{"formula": "Rb2TcI4Cl2", "sg": "C2/m", "xc": "r2SCAN+rVV10", "electric field gradient (EFG) Vzz at chlorine nuclei [×10²¹ V/m²]": 14.2, "asymmetry parameter of the electric field gradient at Cl": 0.03, "Cl quadrupolar coupling constant CQ (absolute value) [MHz]": 28.0, "highest Cl NQR frequency [MHz]": 14.0}
{"formula": "ZrAuSn2", "sg": "P4/mmm, tetragonal", "xc": "DFT-r2SCAN", "electric field gradient (EFG) Vzz at zirconium nuclei [×10²¹ V/m²]": -0.21, "asymmetry parameter of the electric field gradient at Zr": 0.00, "Zr quadrupolar coupling constant CQ (absolute value) [MHz]": 0.873, "highest Zr NQR frequency [MHz]": 0.262, "electric field gradient (EFG) Vzz at tin nuclei [×10²¹ V/m²]": 22.3, "asymmetry parameter of the electric field gradient at Sn": 0.02}
{"formula": "LuFe2O4", "sg": "C2/m, monoclinic", "xc": "r2SCAN+U", "electric field gradient (EFG) Vzz at lutetium nuclei [×10²¹ V/m²]": 25.9, "asymmetry parameter of the electric field gradient at Lu": 0.00, "Lu quadrupolar coupling constant CQ (absolute value) [MHz]": 2186, "highest Lu NQR frequency [MHz]": 468, "electric field gradient (EFG) Vzz at iron nuclei [×10²¹ V/m²]": 7.29, "asymmetry parameter of the electric field gradient at Fe": 0.18}
{"formula": "Ba6Sb2AsSe", "sg": "P21/c", "xc": "r2SCAN+rVV10", "electric field gradient (EFG) Vzz at antimony nuclei [×10²¹ V/m²]": -5.96, "asymmetry parameter of the electric field gradient at Sb": 0.91, "Sb quadrupolar coupling constant CQ (absolute value) [MHz]": 78.2, "highest Sb NQR frequency [MHz]": 21.0, "electric field gradient (EFG) Vzz at arsenic nuclei [×10²¹ V/m²]": 4.15, "asymmetry parameter of the electric field gradient at As": 0.73}
{"formula": "NaAgF3", "sg": "P21/c", "xc": "DFT-r2SCAN", "electric field gradient (EFG) Vzz at sodium nuclei [×10²¹ V/m²]": 0.80, "asymmetry parameter of the electric field gradient at Na": 0.85, "Na quadrupolar coupling constant CQ (absolute value) [MHz]": 2.02, "highest Na NQR frequency [MHz]": 1.12}
{"formula": "CrFeB", "sg": "C2/m, monoclinic", "xc": "DFT-r2SCAN", "electric field gradient (EFG) Vzz at boron nuclei [×10²¹ V/m²]": 0.08, "asymmetry parameter of the electric field gradient at B": 0.59, "B quadrupolar coupling constant CQ (absolute value) [MHz]": 0.080, "highest B NQR frequency [MHz]": 0.042}
{"formula": "RbLa2AuS4", "sg": "Cmcm, orthorhombic", "xc": "r2SCAN+rVV10", "electric field gradient (EFG) Vzz at rubidium nuclei [×10²¹ V/m²]": 0.90, "asymmetry parameter of the electric field gradient at Rb": 0.53, "Rb quadrupolar coupling constant CQ (absolute value) [MHz]": 2.89, "highest Rb NQR frequency [MHz]": 1.51, "electric field gradient (EFG) Vzz at lanthanum nuclei [×10²¹ V/m²]": 3.18, "asymmetry parameter of the electric field gradient at La": 0.52}
{"formula": "SiSe2F5", "sg": "C2/m, monoclinic", "xc": "r2SCAN+rVV10", "electric field gradient (EFG) Vzz at silicon nuclei [×10²¹ V/m²]": 6.13, "asymmetry parameter of the electric field gradient at Si": 0.25, "electric field gradient (EFG) Vzz at selenium nuclei [×10²¹ V/m²]": -37.9, "asymmetry parameter of the electric field gradient at Se": 0.54}
{"formula": "BaYPuO6", "sg": "P-31c", "xc": "r2SCAN+U", "electric field gradient (EFG) Vzz at oxygen nuclei [×10²¹ V/m²]": 4.93, "asymmetry parameter of the electric field gradient at O": 0.11, "O quadrupolar coupling constant CQ (absolute value) [MHz]": 3.05, "highest O NQR frequency [MHz]": 0.914}
{"formula": "La2Ir2Si2B", "sg": "C2/m, monoclinic", "xc": "DFT-r2SCAN", "electric field gradient (EFG) Vzz at lanthanum nuclei [×10²¹ V/m²]": 7.11, "asymmetry parameter of the electric field gradient at La": 0.20, "La quadrupolar coupling constant CQ (absolute value) [MHz]": 35.4, "highest La NQR frequency [MHz]": 7.55, "electric field gradient (EFG) Vzz at silicon nuclei [×10²¹ V/m²]": 4.43, "asymmetry parameter of the electric field gradient at Si": 0.09}
{"formula": "SrCa4Cu2N4", "sg": "P4/ncc, tetragonal", "xc": "DFT-r2SCAN", "electric field gradient (EFG) Vzz at nitrogen nuclei [×10²¹ V/m²]": -2.42, "asymmetry parameter of the electric field gradient at N": 0.50, "N quadrupolar coupling constant CQ (absolute value) [MHz]": 1.20, "highest N NQR frequency [MHz]": 1.05}
{"formula": "WFe4Rh", "sg": "F-43m, cubic", "xc": "DFT-r2SCAN", "electric field gradient (EFG) Vzz at tungsten nuclei [×10²¹ V/m²]": 0.00, "electric field gradient (EFG) Vzz at iron nuclei [×10²¹ V/m²]": -5.09, "asymmetry parameter of the electric field gradient at Fe": 0.00, "electric field gradient (EFG) Vzz at rhodium nuclei [×10²¹ V/m²]": 0.00}
{"formula": "Co2PtTe6", "sg": "P-31m, trigonal", "xc": "r2SCAN+rVV10", "electric field gradient (EFG) Vzz at cobalt nuclei [×10²¹ V/m²]": 2.35, "asymmetry parameter of the electric field gradient at Co": 0.00, "Co quadrupolar coupling constant CQ (absolute value) [MHz]": 23.9, "highest Co NQR frequency [MHz]": 5.11, "electric field gradient (EFG) Vzz at tellurium nuclei [×10²¹ V/m²]": 16.7, "asymmetry parameter of the electric field gradient at Te": 0.61}
{"formula": "ZnIn2CrCl6", "sg": "Cm, monoclinic", "xc": "r2SCAN+U+rVV10", "electric field gradient (EFG) Vzz at zinc nuclei [×10²¹ V/m²]": -6.05, "asymmetry parameter of the electric field gradient at Zn": 0.37, "Zn quadrupolar coupling constant CQ (absolute value) [MHz]": 17.8, "highest Zn NQR frequency [MHz]": 5.22, "electric field gradient (EFG) Vzz at chromium nuclei [×10²¹ V/m²]": -5.46, "asymmetry parameter of the electric field gradient at Cr": 0.10}
{"formula": "K3CdPu2O9", "sg": "Cm", "xc": "r2SCAN+U", "electric field gradient (EFG) Vzz at cadmium nuclei [×10²¹ V/m²]": 0.86, "asymmetry parameter of the electric field gradient at Cd": 0.13}
{"formula": "Ca4Hg3Sb", "sg": "I4/mmm, tetragonal", "xc": "DFT-r2SCAN", "electric field gradient (EFG) Vzz at calcium nuclei [×10²¹ V/m²]": 0.17, "asymmetry parameter of the electric field gradient at Ca": 0.80, "Ca quadrupolar coupling constant CQ (absolute value) [MHz]": 0.165, "highest Ca NQR frequency [MHz]": 0.033, "electric field gradient (EFG) Vzz at antimony nuclei [×10²¹ V/m²]": -4.32, "asymmetry parameter of the electric field gradient at Sb": 0.00}